| formula | symmetry | case | theory | remark | result |
|---|---|---|---|---|---|
| NiRh6Ir2 | P-1 | - | r2SCAN meta-GGA | - | magnetisation 0.23 T; spin polarisation at Fermi level 1 % |
| film of cubic HoRh(110) on trigonal MgAl2C2(0001) | - | - | r2SCAN+rVV10 with HSE06 band edges | this method failed a lab check: a barrier's change between two metals on one substrate; 4f levels left out | electron barrier 1.55 eV; hole barrier 0.97 eV |
| rhombohedral BaTiF6(01-12)/rhombohedral SrZrN2(10-14) heterojunction | - | - | r2SCAN+rVV10 with HSE06 band edges | - | valence offset (film less substrate) -6.02 eV; conduction offset (film less substrate) -0.525 eV |
| trigonal FeCoSi | P3m1, no. 156 | (11-20)-plane biaxial strain: +2% | GGA-PBEsol | - | density of states within about 0.2 eV of the Fermi level 0.651 states/eV per atom; spin polarisation near the Fermi level -16.05 %; largest spin moment on one atom 2.638 μB; mean in-plane stress, positive in tension 7.550 GPa |